First-principles data

r2SCAN run on AlNaSi (space group P4/nmm, No. 129) finished: conventional cell volume = 124.0 Å³, number of formula units Z = 2
r2SCAN run on HgSnPb2Te4 (space group Cmmm, No. 65) finished: unit cell volume = 523.1 Å³, number of atoms in the cell = 16, volume per atom = 32.69 Å³
r2SCAN run on NiAs-type CrSe (remark: not the ground state) finished: conventional cell volume = 77.00 Å³, number of atoms in the cell = 4
HSE06 run on Y2Se3O12 (space group Pbcn, No. 60) finished: unit cell volume (Z = 4) = 1245 Å³
PET-OMAD-S (machine-learned potential) run on pyrite-type SnO2 (space group Pa-3, No. 205) finished: unit cell volume (12 atoms) = 133.5 Å³
r2SCAN+rVV10 run on Bi3Sr5O (space group I4/mcm, No. 140) finished: unit cell volume = 1191 Å³, number of formula units Z = 4, volume per atom = 33.07 Å³
GFN1-xTB (tight binding) run on rock-salt VN (space group Fm-3m) finished: cell volume = 66.66 Å³, number of formula units Z = 4
LDA run on ordered Hf0.5Zr0.5O2 (space group I-42m, No. 121) finished: conventional cell volume = 512.3 Å³, number of atoms in the cell = 48
PBE run on L21 InCu2Y finished: unit cell volume = 294.7 Å³, number of atoms in the cell = 16
r2SCAN run on BaI2O6 (space group Cm, No. 8) finished: unit-cell volume = 354.8 Å³, number of formula units Z = 2
HSE06 run on Sr3OSe2 (space group P-3m1) finished: volume of the unit cell (Z = 1) = 154.3 Å³, volume per atom = 25.72 Å³
HSE03 run on FeB-type ZrSi finished: unit cell volume (8 atoms) = 140.2 Å³, volume per atom = 17.52 Å³
r2SCAN run on Ag4AuBa5 (space group P4/mmm, No. 123) finished: unit cell volume (Z = 1) = 335.5 Å³
PET-OMat-S (machine-learned potential) run on Ca3FeRuO8 (space group R3m) finished: unit cell volume (hexagonal axes) = 540.3 Å³, number of formula units Z = 3
r2SCAN run on PtSnO4 (space group I4_1md, No. 109) finished: unit cell volume (24 atoms) = 277.5 Å³, volume per atom = 11.56 Å³
r2SCAN run on SrRhSb (space group Pnma) finished: unit cell volume (Z = 4) = 285.2 Å³
r2SCAN+D3(BJ) run on rocksalt AlAs (space group Fm-3m, No. 225) finished: cell volume (8 atoms) = 143.5 Å³, volume per atom = 17.93 Å³
r2SCAN run on SnAgRh2 (space group Fm-3m, No. 225) finished: conventional cell volume = 253.8 Å³, number of atoms in the cell = 16
r2SCAN run on SnCd5Li6Sb4 (space group I-4, No. 82) finished: cell volume V (Z = 2) = 753.9 Å³, volume per atom = 23.56 Å³
r2SCAN run on GaBeAsTe (space group P1, No. 1) finished: unit-cell volume = 453.6 Å³, number of formula units Z = 5, volume per atom = 22.68 Å³
r2SCAN run on NiZnS4 (space group P21/c) finished: unit-cell volume (Z = 2) = 192.7 Å³, volume per atom = 16.06 Å³
r2SCAN run on CaB6 (space group Pm-3m, No. 221) finished: unit-cell volume (7 atoms) = 70.80 Å³
PET-OMat-S (machine-learned potential) run on MgCu5 (space group R32, No. 155) finished: unit cell volume (hexagonal axes, Z = 3) = 229.6 Å³
BEEF-vdW run on Hf3VC2N2 (space group P4mm) (remark: doubtful: the cell isn't fully relaxed) finished: conventional cell volume (8 atoms) = 92.30 Å³
MACE-MPA-0 (machine-learned potential) run on Al2CuCo (space group Cmme, No. 67) finished: cell volume = 197.9 Å³, number of formula units Z = 4
r2SCAN+rVV10 run on Mg4Te3Se (space group P-4m2, No. 115) finished: cell volume = 251.1 Å³, number of formula units Z = 1
MACE-MPA-0 (machine-learned potential) run on Tl2Li3Br5 (space group C2/m, No. 12) finished: unit cell volume = 585.1 Å³, number of atoms in the cell = 20
HSE06 run on Ga6AgBa (space group P4/mmm, No. 123) finished: volume of the conventional unit cell (8 atoms) = 171.0 Å³, volume per atom = 21.38 Å³
r2SCAN run on CuGe2Sb2As (space group Cm, No. 8) finished: unit cell volume (12 atoms) = 307.7 Å³
rev-vdW-DF2 run on HfSSe (space group P3m1, No. 156) finished: unit cell volume (3 atoms) = 70.14 Å³, volume per atom = 23.38 Å³
r2SCAN+U run on BaCoO2 (space group I-42d) finished: volume of the unit cell (Z = 4) = 249.6 Å³
r2SCAN run on Mn2ZnSe4 (space group Fd-3m, No. 227) finished: conventional cell volume (56 atoms) = 1210 Å³